monoclinic ordered HfSe₀.₅S₂.₅ (Pm, #6) by HSE06+D3 -> net magnetization 0.0 μ_B/atom